Calculated properties

compound; method; remark; ratio of the best direction's lattice thermal conductivity to the worst's at 300 K by the Boltzmann equation in HSE06; lattice thermal conductivity in its worst direction at 300 K by the Boltzmann equation in HSE06 [W/(m K)]; mean lattice thermal conductivity in HSE06 at 300 K [W/(m K)]
nickel(II) orthosilicate spinel; Boltzmann equation in the hybrid HSE06; without scattering by spins; 1.00; 26.12; 26.1